FeInAlF6 (#5) / r2SCAN+U / avg. Bader charge (Fe) 1.60 e / avg. Bader charge (In) 0.99 e / avg. Bader charge (Al) 2.63 e / avg. Bader charge (F) -0.87 e
KTlBr4 (#52) / r2SCAN+rVV10 / avg. Bader charge (K) 0.86 e / avg. Bader charge (Tl) 1.09 e / avg. Bader charge (Br) -0.49 e
AmAtF (#129) / r2SCAN+rVV10 / avg. Bader charge (Am) 1.52 e / avg. Bader charge (At) -0.67 e / avg. Bader charge (F) -0.85 e
La2ZnGa2 (#12) / r²SCAN / avg. Bader charge (La) 1.27 e / avg. Bader charge (Zn) -0.49 e / avg. Bader charge (Ga) -1.03 e
Mn2VAl (#123) / r²SCAN / avg. Bader charge (Mn) -0.46 e / avg. Bader charge (V) 0.58 e / avg. Bader charge (Al) 0.34 e
C10H17ON (P1) / r2SCAN+rVV10 / avg. Bader charge (C) 0.17 e / avg. Bader charge (H) 0.05 e / avg. Bader charge (O) -1.17 e / avg. Bader charge (N) -1.35 e
EuBr3·6H2O (#13) / r2SCAN+rVV10 / avg. Bader charge (Eu) 2.18 e / avg. Bader charge (O) -1.24 e / avg. Bader charge (H) 0.61 e / avg. Bader charge (Br) -0.69 e
Ag2SbSe3 (#36) / r2SCAN+rVV10 / avg. Bader charge (Ag) 0.34 e / avg. Bader charge (Sb) 0.96 e / avg. Bader charge (Se) -0.55 e
Tl2ThPuSe4 (#10) / r2SCAN+rVV10 / avg. Bader charge (Tl) 0.55 e / avg. Bader charge (Th) 2.14 e / avg. Bader charge (Pu) 1.52 e / avg. Bader charge (Se) -1.19 e
NbRh2Pt (#123) / r²SCAN / avg. Bader charge (Nb) 1.58 e / avg. Bader charge (Rh) -0.38 e / avg. Bader charge (Pt) -0.82 e
Sr2Co2Ge2N (#12) / r²SCAN / avg. Bader charge (Sr) 1.38 e / avg. Bader charge (Co) 0.07 e / avg. Bader charge (Ge) -0.76 e / avg. Bader charge (N) -1.38 e
CsCl-type LuCd (Pm-3m) / r²SCAN / avg. Bader charge (Lu) 1.43 e / avg. Bader charge (Cd) -1.43 e
Eu2MnSi2O7 (#113) / r2SCAN+U / avg. Bader charge (Eu) 1.65 e / avg. Bader charge (Mn) 1.50 e / avg. Bader charge (Si) 3.30 e / avg. Bader charge (O) -1.63 e
CsLu(BH4)4 (#88) / r²SCAN / avg. Bader charge (Cs) 0.91 e / avg. Bader charge (Lu) 2.05 e / avg. Bader charge (B) 1.76 e / avg. Bader charge (H) -0.63 e
Ta2NbBe9 (R-3m) / r²SCAN / avg. Bader charge (Ta) 0.11 e / avg. Bader charge (Nb) 0.64 e / avg. Bader charge (Be) -0.10 e
Sc2MgPt4Ga (P4/mmm) / r²SCAN / avg. Bader charge (Sc) 1.67 e / avg. Bader charge (Mg) 1.61 e / avg. Bader charge (Pt) -1.38 e / avg. Bader charge (Ga) 0.57 e
Sn3As2S6 (#147) / r2SCAN+rVV10 / avg. Bader charge (Sn) 1.12 e / avg. Bader charge (As) 0.79 e / avg. Bader charge (S) -0.82 e
Eu3ReO6 (#14) / r²SCAN / avg. Bader charge (Eu) 1.79 e / avg. Bader charge (Re) 2.46 e / avg. Bader charge (O) -1.31 e
Ca2Pt2Zn15 (#166) / r²SCAN / avg. Bader charge (Ca) 1.39 e / avg. Bader charge (Pt) -1.00 e / avg. Bader charge (Zn) -0.05 e
Eu2Os3B5 (#5) / r²SCAN / avg. Bader charge (Eu) 1.38 e / avg. Bader charge (Os) -0.44 e / avg. Bader charge (B) -0.29 e
Zr2Cr4Zn3C3 (#15) / r²SCAN / avg. Bader charge (Zr) 1.71 e / avg. Bader charge (Cr) 0.88 e / avg. Bader charge (Zn) -0.60 e / avg. Bader charge (C) -1.72 e
Sr4ZrN4 (#2) / r²SCAN / avg. Bader charge (Sr) 1.41 e / avg. Bader charge (Zr) 2.10 e / avg. Bader charge (N) -1.94 e
InGa2Te4 (#121) / r2SCAN+rVV10 / avg. Bader charge (In) 0.79 e / avg. Bader charge (Ga) 0.58 e / avg. Bader charge (Te) -0.48 e
Nb6WAl (#38) / r²SCAN / avg. Bader charge (Nb) 0.19 e / avg. Bader charge (W) -1.00 e / avg. Bader charge (Al) -0.12 e
FeInUS3 (#63) / r²SCAN / avg. Bader charge (Fe) 0.81 e / avg. Bader charge (In) 0.72 e / avg. Bader charge (U) 1.92 e / avg. Bader charge (S) -1.15 e
La12Co5Ru (#12) / r2SCAN+rVV10 / avg. Bader charge (La) 0.78 e / avg. Bader charge (Co) -1.51 e / avg. Bader charge (Ru) -1.76 e
CuZn2MnSe4 (#121) / r²SCAN / avg. Bader charge (Cu) 0.50 e / avg. Bader charge (Zn) 0.82 e / avg. Bader charge (Mn) 1.13 e / avg. Bader charge (Se) -0.82 e
Hf6PtIn2 (#189) / r²SCAN / avg. Bader charge (Hf) 0.95 e / avg. Bader charge (Pt) -2.66 e / avg. Bader charge (In) -1.51 e
L21 ScPt2Sn / r²SCAN / avg. Bader charge (Sc) 1.68 e / avg. Bader charge (Pt) -1.20 e / avg. Bader charge (Sn) 0.71 e
Ba8Ag2Al (#8) / r²SCAN / avg. Bader charge (Ba) 0.69 e / avg. Bader charge (Ag) -1.74 e / avg. Bader charge (Al) -2.08 e
CaIrPdGe2 (#119) / r²SCAN / avg. Bader charge (Ca) 1.44 e / avg. Bader charge (Ir) -0.94 e / avg. Bader charge (Pd) -0.50 e / avg. Bader charge (Ge) 0.00 e
CrTiCl6 (#15) / r2SCAN+U+rVV10 / avg. Bader charge (Cr) 1.65 e / avg. Bader charge (Ti) 1.92 e / avg. Bader charge (Cl) -0.60 e